Calculated properties

Crystal; Space group; Case; Functional; Remark; Result
As1 Ga1 In1 P1; #160; (11-20) face; r2SCAN; -; VBM depth below vacuum 5.3 eV
TiV(PO4)2; P1; -; r2SCAN+U; -; "nearest-neighbour bond length d(P–O) 1.50 Å; nearest-neighbour bond length d(Ti–O) 1.86 Å; nearest-neighbour bond length d(V–O) 1.94 Å"
Br2 Ca3 Fe2 O5; #139; -; r2SCAN+U+rVV10; -; "E_hull 8 meV/atom; mass density 4.19 g/cm³"
SrCa3Hf4O12; Pm; holes; HSE06 + SOC; -; "thermopower S with 1e+18 carriers/cm³ at 900 K 844 μV K⁻¹; thermopower S with 1e+19 carriers/cm³ at 900 K 646 μV K⁻¹; thermopower S with 1e+20 carriers/cm³ at 900 K 449 μV K⁻¹; thermopower S with 1e+21 carriers/cm³ at 900 K 258 μV K⁻¹"
Hf2 Ni4 Sb4 Zr1; #121; -; r2SCAN shifted to the HSE06 gap; -; "static refractive index n(0) 4.13; optical dielectric constant 17.1; real refractive index (589 nm) 5.28; long-wavelength birefringence 0.048; optical birefringence at 589 nm 0.147; direct optical absorption onset E_onset at 1 μm⁻¹ 1.29 eV"
ZrP2O6F2; P-3m1; -; HSE06+D3; -; volume per atom 14 A^3/atom
C₄H₇N₈NaO₃; #2; p-type carriers; HSE06 + SOC; The holes are so heavy that they may hop rather than move in bands, which the calculation assumes; "thermopower S with 1e+18 carriers/cm³ at 300 K 708 μV K⁻¹; thermopower S with 1e+19 carriers/cm³ at 300 K 510 μV K⁻¹; thermopower S with 1e+20 carriers/cm³ at 300 K 311 μV K⁻¹; thermopower S with 1e+21 carriers/cm³ at 300 K 112 μV K⁻¹"
Br6 Cs1 Li1 Zr1; #163; -; r2SCAN+rVV10; -; highest Br NQR frequency 50.4 MHz
Li8 N2 Se1; #109; cerium-on-lithium substitution, Wyckoff position 4a (0, 0, 0.42); r2SCAN with HSE06 band edges; -; "ZPL (e⁻ capture at q = +3) 1.57 eV; relaxation energy E_rel (electron capture, initial charge +3) 1.26 eV"
Ag1 La1 Mg4; #51; -; r2SCAN; -; formation energy -0.2 eV atom⁻¹
Ca1 Mn5 P3; #63; -; r2SCAN; -; "free-carrier plasma frequency 1.87 eV; square root of the mean-square Fermi velocity 2.12 ×10⁵ m/s; ρ_0 × λ 32.3 ×10⁻¹⁶ Ω m²; minimum plasma energy ħω_p 1.51 eV; maximum plasma energy ħω_p 2.44 eV; resistivity × MFP along the best axis 20.1 ×10⁻¹⁶ Ω m²"
Fe5 O16 P4; #2; (01-1) face, top layer FeO, then O; r2SCAN+U; -; specific surface energy 0.8 J/m²
Al2 C1 Co1 Ta3; #227; -; r2SCAN; -; "interband imaginary permittivity ε″ at 3 eV 15; interband imaginary permittivity ε″ at 5 eV 8.7"
Cd1 O6 Pb1 U1; #149; -; r2SCAN; -; bulk modulus K 155 GPa
Mg1 O6 Ta2; #60; lithium-on-magnesium substitution; r2SCAN with HSE06 band edges; further charges may be stable; full width at half maximum of the emission band at 300 K for electron capture at charge 0 0.74 eV
Cl4 Li1 Sr1 Tl1; #11; -; r2SCAN+rVV10; -; "E_hull 54 meV/atom; cohesive energy 3.76 eV atom⁻¹; mass density 3.96 g/cm³; DFT+SOC formation energy -2.135 eV atom⁻¹"